| Formula | Symmetry | measured | Method | Formation energy [eV per atom] |
|---|---|---|---|---|
| BaPb2S3 | I4/mmm, No. 139 | - | r²SCAN+rVV10 | -1.2 |
| HgLi2O4Pd2 | C2/m, No. 12 | - | r2SCAN meta-GGA | -1.0 |
| 6R-I2Pb | - | I2Pb (P-3m1): formation enthalpy = -167 kJ/mol | vdW-DF3-opt2 | -0.6 |
| beta-PtTi | - | - | r2SCAN meta-GGA | -0.8 |
| AsIn3SSe2 | R3m, No. 160 | - | r²SCAN+rVV10 | -0.6 |
| O6SSb2 | C2, No. 5 | - | r²SCAN+D4 | -1.4 |
| Ag2CdS4Si | Pmn21, No. 31 | - | HSE06 hybrid DFT | -0.6 |
| Cs2Te2 | Pbam | - | r²SCAN+rVV10 | -1.1 |
| NpOsSi | Pnma, No. 62 | - | r2SCAN meta-GGA | -0.6 |
| LaPtGe | P-6m2 | - | r2SCAN meta-GGA | -1.2 |
| BeLiPS4 | I-4, No. 82 | - | r²SCAN+rVV10 | -0.8 |
| LiPd7 | Fm-3m, No. 225 | - | r2SCAN meta-GGA | -0.2 |
| Ge2Ni2Zn | P-3m1, No. 164 | - | r2SCAN meta-GGA | -0.2 |
| CuGaMnNi3 | C2, No. 5 | - | r2SCAN meta-GGA | -0.2 |
| AsCoS | P213, No. 198 | - | DFT (PBE) | -0.5 |
| Br2IK | Pa-3, No. 205 | - | r2SCAN meta-GGA | -1.0 |
| C4CuN3 | Cc, No. 9 | - | r2SCAN meta-GGA | 0.4 |
| AuO3Rb | C2/c, No. 15 | - | r2SCAN meta-GGA | -0.6 |
| Br2Cl4Hg | P2/m, No. 10 | - | DFT (PBE) | -0.3 |
| RbPt2HgTl | Pmmm | - | r2SCAN meta-GGA | -0.1 |
| C4NbTa3 | I4/mmm, No. 139 | - | r2SCAN meta-GGA | -0.7 |
| AgAl5Ta2 | P4/mmm, No. 123 | - | PET-OMAD-S (machine-learned potential) | -0.1 |
| Ag2In2S5Zn | Cm, No. 8 | - | r2SCAN meta-GGA | -0.6 |
| antiperovskite CCo3Mg | - | - | r2SCAN meta-GGA | 0.1 |
| Au4HoZn2 | I4/mmm, No. 139 | - | vdW-DF3-opt2 | -0.5 |
| AsFeSb | P2/m, No. 10 | - | r2SCAN meta-GGA | 0.1 |
| B1 BaS | - | formation enthalpy = -440 kJ/mol (NaCl type (B1), 298 K) | r2SCAN meta-GGA | -2.4 |
| Ba5BiTl2 | I4/mcm, No. 140 | - | r²SCAN+rVV10 | -0.7 |
| AcScSe2 | R3m, No. 160 | - | r2SCAN meta-GGA | -1.9 |
| AlF4Li | C2221, No. 20 | - | r2SCAN meta-GGA | -3.6 |
| Cl3FRb4 | Pm-3m, No. 221 | - | DFT (PBEsol) | -2.1 |
| Na2BeP | P4/nmm | - | r2SCAN meta-GGA | -0.4 |